TiCr2Mn3 (P4/mmm) | r²SCAN | average spin moment ms per Cr site including the moments it induces 2.99 μB
V6MnNi (Pm-3) | r²SCAN | average spin moment ms per V site including the moments it induces 0.34 μB | average spin moment ms per Mn site including the moments it induces 1.97 μB
CsSrVF6 (Imma, orthorhombic) | r2SCAN+U | average spin moment ms per V site including the moments it induces 2 μB
RbLiRuF6 (P312, trigonal) | r²SCAN | average spin moment ms per Ru site including the moments it induces 2 μB
vanadium(IV) fluoride (Pmna, orthorhombic) | r2SCAN+U+rVV10 | average spin moment ms per V site including the moments it induces 1 μB
Ca2FeO4 (I4/mmm, tetragonal) | r²SCAN | average spin moment ms per Fe site including the moments it induces 3.76 μB
AcFeN3 (C2/m, monoclinic) | r²SCAN | average spin moment ms per Fe site including the moments it induces 1.13 μB
Ru(TeO3)2 (P2_1/c, monoclinic) | r²SCAN | average spin moment ms per Ru site including the moments it induces 2 μB
Zr5CoSb3 (P6_3/mcm, hexagonal) | r²SCAN (remark: With all its spins parallel, the crystal lies 7.2 meV per spin above this order in r2SCAN, which is far less than in the model. So its spins don't follow the model, and none of these values can be relied on) | average spin moment ms per Co site including the moments it induces 1.27 μB
ZnFeSnF6 (C2) | r2SCAN+U | average spin moment ms per Fe site including the moments it induces 4 μB
Sr2FeOsO6 (Fm-3m, cubic) | r²SCAN | average spin moment ms per Fe site including the moments it induces 4.64 μB | average spin moment ms per Os site including the moments it induces 2.58 μB
EuCuScSeS2 (Cmcm, orthorhombic) | r2SCAN+U | average spin moment ms per Eu site including the moments it induces 6.98 μB
FeH10C8O12 (P-1) | r2SCAN+U+rVV10 | average spin moment ms per Fe site including the moments it induces 4 μB
LaGdO3 (Pnma) | r²SCAN | average spin moment ms per Gd site including the moments it induces 7 μB
Ca3Fe2Si3O12 (Ia-3d) | r2SCAN+U | average spin moment ms per Fe site including the moments it induces 5 μB
ScNi4Ag (F-43m, cubic) | r²SCAN | average spin moment ms per Ni site including the moments it induces 0.32 μB